Simulation summary

compound	symmetry	case	functional	result
Bi2MgSr2	Cmc21	at T = 600 K	r2SCAN+rVV10	cubic anharmonic force as a percentage of the harmonic force at classical thermal displacements 27; percentage contribution of four-phonon processes to the scattering of heat-carrying phonons 14; percentage of κ_lat carried by phonon coherences 12
Ag5Ba	P6/mmm	-	DFT-r2SCAN	largest phonon frequency in the Brillouin zone 180 cm-1; ⟨ω_ph⟩ 91 cm-1; equivalent Debye temperature for the first phonon frequency moment 175 K; largest gap in the vibrational density of states (VDOS) 0 cm-1; zero-point vibrational energy 16.9 meV/atom; isochoric specific heat capacity (298 K) 0.217 J g⁻¹ K⁻¹
PtSeTe/WSe2 van der Waals heterostructure	-	-	r2SCAN+rVV10 with HSE06 band edges	conduction band offset ΔE_c (positive if lower in WSe2) -0.197 eV
hexagonal Ti(0001)/orthorhombic CuSbS2(001) stack	-	-	r2SCAN+rVV10	shortest interfacial contact distance 2.28 Å; interface dipole Δ -0.10 eV
AlGaB2N4	Amm2	-	DFT-HSE06	volume 8 A^3/atom
double perovskite HfMgLa2O6	-	-	DFT-r2SCAN	EFG V_zz (La) -12.6 ×10²¹ V/m²; La quadrupolar asymmetry parameter η_Q 0.15; absolute value of the nuclear quadrupole coupling constant of lanthanum 62.6 MHz; highest La NQR frequency 13.4 MHz; EFG V_zz (Mg) 0.159 ×10²¹ V/m²; Mg quadrupolar asymmetry parameter η_Q 0.85
Heusler AlMnPd2	-	-	DFT-r2SCAN	magnetic moment 1.1 μB/atom
AlSiSe3	P-31m	at T = 600 K	r2SCAN+rVV10	lattice contribution to the thermal conductivity 3.8 W/mK; lattice thermal conductivity κ_l in the absence of isotopic disorder 3.8 W/mK; lattice thermal conductivity at a grain size of 100 nm 2.9 W/mK; phonon thermal diffusivity 2.2 mm²/s; constant-volume heat capacity 1.76 MJ/(m³ K); anharmonic phonon line width in % of frequency (heat-capacity-weighted average) 4.4